Simulation summary

tin hydride SnH (R-3m) | DFT (LDA) | volume of the unit cell (hexagonal axes) 215.7 Å³ | number of formula units Z 6
NaSiGe5 (Cmc2_1) | MACE-MPA-0 (machine-learned potential) (remark: doubtful: it relaxed to a cell whose proportions differ from the given one's by over 8%) | cell volume V 613.8 Å³ | number of atoms in the cell 28